Calculated properties

1. Pb5Se4Te in P-6m2: HSE06 (remark: doubtful: it includes the strain energy of another functional's geometry) relative energy vs. P3m1 ordering -0.523 meV per atom